With r2SCAN, we obtain for tetragonal Ni₁₂InSb₃ [P4/mmm, no. 123] a ρλ along the worst axis of 31.7 ×10⁻¹⁶ Ω m².

Calculations on tetragonal Sr₂AgAu₄Ge₃ [P4̄m2, no. 115] with r2SCAN yield an unscreened Drude plasma frequency ħω_p of 4.45 eV, a minimum unscreened plasma energy over polarizations of 3.72 eV, a ħω of the lowest plasmon of 12.22 eV, an opaque-surface solar absorptance α_sol of 40 %, a visible light transmission (VLT) through a 10 nm film of 24 % and a width of the hyperbolic region of 0.00 eV.

Calculations on tetragonal SrAg₂Se₂ [I4/mmm, no. 139] with r2SCAN yield a shortest Ag–Se bond length of 2.79 Å and a shortest Sr–Se bond length of 3.32 Å.

Calculations on tetragonal Li₆CoO₄ [P4₂/nmc, no. 137] (at 300 K) with r²SCAN+U yield a phonon thermal conductivity along the a axis of 5.5 W m-1 K-1, a LTC along the b-axis of 5.5 W m-1 K-1 and a κ_lat (c axis) of 6.3 W m-1 K-1.

With HSE06 + SOC, we obtain for tetragonal RbBa₄Sb₃O [I4/mcm, no. 140] an intrinsic conductivity normalised by the relaxation time τ at 900 K of 0.0018 ×10¹⁸ per Ω m s.

Calculations on hexagonal erbium hydroxide (Er(OH)₃) [P6₃/m, no. 176] with r²SCAN shifted to the HSE06 gap yield a RI (long-wavelength limit) of 1.73, a high-frequency dielectric constant of 3.00, an index of refraction n for 589 nm light of 1.75, a double refraction at long wavelengths of 0.019, a 589 nm birefringence of 0.022 and a reciprocal dispersive power of 63.

With r2SCAN, we obtain for rhombohedral SmGaTe₂ [R3̄m, no. 166] a compression modulus of 32 GPa.

Calculations on orthorhombic CsLuFeO₃ [Cmcm, no. 63] with r²SCAN+U yield an electron effective mass along b of 0.84 m_e, an electron effective mass m_e* along the c direction of 0.88 m_e and an electron effective mass along a of 1.1 m_e.

Calculations on dilute-limit V incorporation in C40 niobium digermanide with r2SCAN (remark: it replaces Nb) yield an enthalpy of solution at saturation of 0.43 eV, a change in volume on solute incorporation of -3.9 Å³ per solute atom and a magnetic moment of the solute atom of 0.9 μ_B.

With PET-OMat-S (machine-learned potential), we obtain for rhombohedral CdAl₄As₄S [R3m, no. 160] a lowest zone-center optical phonon frequency (negative if imaginary) of 40.79 1/cm, an isotropic average of the lattice thermal conductivity tensor at 300 K of 16.81 W m-1 K-1, a lattice thermal conductivity perpendicular to the c axis at 300 K of 21.42 W m-1 K-1, a κ_L along the c axis at 300 K of 7.584 W m-1 K-1 and a Tr(κ_L)/3 at 300 K with zero isotopic mass variance of 17.04 W m-1 K-1.

Calculations on positive charge carriers (holes) in tetragonal perovskite strontium tantalum oxynitride with r²SCAN + SOC (remark: The undoped crystal's own electrons and holes change the coefficient by 10 μV/K or more up to 10¹⁸ per cm³ at 900 K, and the second set's often at heavier doping and lower temperature too. Those values hang on the gap, and on giving electrons and holes the same relaxation time. r2SCAN usually makes a gap too narrow. HSE06 gives these bands a gap of 1.94 eV) yield a peak thermoelectric power factor per relaxation time at 300 K of 17 ×10¹⁰ W/(m K² s), a peak thermoelectric power factor per relaxation time at 600 K of 49 ×10¹⁰ W/(m K² s) and a peak thermoelectric power factor per relaxation time at 900 K of 81 ×10¹⁰ W/(m K² s).

With r2SCAN, we obtain for the (0001) surface of TaNb2Ga2C2 [P63/mmc] an electron work function of 4.40 eV.

Calculations on tetragonal ScMgCu₄In₂ [P4/mmm, no. 123] with r2SCAN yield a DOS(E_F) of 0.28 per eV per atom.

Calculations on monoclinic CsMo₂O₂(PO₄)(P₂O₇) [P2₁, no. 4] with r²SCAN+U yield a Cs 5p PDOS per atom integrated over occupied states of 6.0, a DOS-weighted average of E − E_VBM over occupied Cs 5p states of -6.89 eV, a Mo 4d PDOS per atom integrated over occupied states of 3.5, a DOS-weighted average of E − E_VBM over occupied Mo 4d states of -4.76 eV, a P 3p PDOS per atom integrated over occupied states of 1.1 and a DOS-weighted average of E − E_VBM over occupied P 3p states of -6.50 eV.

Calculations on tetragonal ordered CdSn₀.₅Ge₀.₅As₂ [I4̄, no. 82] with r²SCAN+rVV10 yield a shear modulus μ of 27.7 GPa, a Young's modulus of 72.1 GPa, a lateral contraction ratio ν of 0.30, a density of 5.62 g/cm^3, an inverse volume compressibility of 60.6 GPa and an elastic anisotropy (universal index) of 0.73.

With r²SCAN, at 300 K with vibrations, we obtain for orthorhombic NiZn₂ [Immm, no. 71] a vibrationally corrected r²SCAN volume at 300 K of 12.46 Å^3/atom.

Calculations on hexagonal TiVAl [P6₃/mmc, no. 194] with r2SCAN yield an elastic constant C11 of 254 GPa, an elastic constant C12 of 82.8 GPa, an elastic constant C13 of 33.7 GPa, an elastic constant C33 of 228 GPa and an elastic constant C44 of 76.0 GPa.

Calculations on SrYCuTe2Se [Cmcm] (at 300 K) with r²SCAN+rVV10 yield a percentage ratio of third-order to harmonic forces under classical thermal sampling of 21, a four-phonon share of heat-carrying phonon scattering in per cent of 11 and a tunnelling contribution as a percentage of thermal conductivity of 10.

Calculations on tetragonal BaPa₄O₁₀ [I4/mmm, no. 139] with r2SCAN yield a Re(ε) at 633 nm of 3.7 and an imaginary permittivity ε″ at 633 nm of 0.72.

With r²SCAN+rVV10, we obtain for orthorhombic KAuNpSe₃ [Cmcm, no. 63] an atomic volume of 26.6 Å^3/atom.

With r²SCAN+D4, we obtain for 15R-silicon carbide a directionally averaged hole effective mass (harmonic mean) of 0.594 m_e. When SiC (6H, P63mc) is measured, the hole mass is 1 m_e (p-type, Hall measurements).

With r2SCAN, we obtain for orthorhombic CrCoP₂ [Pmc2₁, no. 26] a shear modulus μ of 121 GPa, a Young's modulus of 290 GPa, a lateral contraction ratio ν of 0.20, a density of 5.99 g/cm^3, an inverse volume compressibility of 160 GPa and an elastic anisotropy (universal index) of 0.27.

With r²SCAN+U, we obtain for the (111) face of orthorhombic Ni₂FeO₂(BO₃) [Pbam, no. 55] (terminated by FeO (out of FeO₂B) over O, OB (out of FeO₂B) and Ni₂O₄) a sphere-integrated magnetisation of the outermost iron atoms of 3.57 μ_B and a sphere-integrated magnetisation of the outermost nickel atoms of 1.59 μ_B.

Calculations on a V_Co⁰ center (site 3 of 3) in hexagonal CrCo₇ [P6̄m2, no. 187] (24-atom cell, Co-rich) with PET-OMat-S (machine-learned potential) yield a defect formation energy of 1.87 eV.

With r2SCAN, we obtain for tetragonal Pt₄GaSi [P4/mmm, no. 123] a ΔH_f of -0.70 eV atom⁻¹.

Calculations on positive charge carriers (holes) in 1:2 ordered perovskite barium magnesium niobate with r²SCAN + SOC yield a peak thermoelectric power factor per relaxation time at 300 K of 34 ×10¹⁰ W/(m K² s), a peak thermoelectric power factor per relaxation time at 600 K of 53 ×10¹⁰ W/(m K² s) and a peak thermoelectric power factor per relaxation time at 900 K of 61 ×10¹⁰ W/(m K² s).

With r²SCAN with HSE06 band edges, we obtain for a Gaᵢ center in monoclinic gallium vanadate (GaVO₄) [C2/m, no. 12] a ZPL (h⁺ capture at q = +2) of 2.12 eV, a Franck–Condon shift for hole capture at charge +2 of 0.76 eV, a ⟨ħω⟩ (h⁺ capture, initial q = +2) of 80 meV, a HR factor S, lower limit (h⁺ capture, charge state +2) of 9.4, a classical energy barrier for hole capture by multiphonon emission at charge +2 of 0.61 eV and a PL peak position for radiative hole capture by the +2 charge state of 1.36 eV.

Calculations on orthorhombic Sc₃Zr [Imm2, no. 44] with r2SCAN yield an elastic constant C11 of 120 GPa, an elastic constant C12 of 35.3 GPa, an elastic constant C13 of 44.3 GPa, an elastic constant C22 of 117 GPa, an elastic constant C23 of 36.7 GPa and an elastic constant C33 of 116 GPa.

With r²SCAN+rVV10 and r²SCAN, we obtain for trigonal ordered Ge₀.₅Si₀.₅As₀.₅P₀.₅ [P3m1, no. 156] (remark: signs depend on the cell's orientation) a piezoelectric coefficient d15 of 4.4 pC/N, a piezoelectric coefficient d22 of 1.4 pC/N, a piezoelectric coefficient d31 of -0.4 pC/N and a piezoelectric coefficient d33 of 1.6 pC/N.

Calculations on hexagonal Rb₃Mo₂Cl₉(101̄0) [P6₃/mmc, no. 194] with r²SCAN+U+rVV10 yield an E_vac − E_VBM of 6.17 eV.

With r²SCAN+rVV10 shifted to the HSE06 gap, we obtain for trigonal CdScInCl₆ [P312, no. 149] a RI (long-wavelength limit) of 1.89, a high-frequency dielectric constant of 3.57, an index of refraction n for 589 nm light of 1.96, a double refraction at long wavelengths of 0.005, a 589 nm birefringence of 0.010 and a reciprocal dispersive power of 18.

Calculations on tetragonal HfFeIr₄Zn₂ [P4/mmm, no. 123] with r2SCAN yield an asymmetry parameter of the electric field gradient at Hf of 0.00 and an asymmetry parameter of the electric field gradient at Fe of 0.00.